Formula & Space group & Method & Onset of direct absorption at 1 per μm [eV] & Calculated onset above band gap [eV] & Onset of direct absorption at 10 per μm [eV] & Direct absorption at 589 nm [per μm] & Efficiency of an ideal solar cell 0.5 μm thick by direct absorption [%] \\
\hline
Cs4RbCl5 & I4/mmm & r²SCAN+rVV10 shifted to the HSE06 gap & 6.29 & 0.08 & 6.76 & 0.00 & 0.0 \\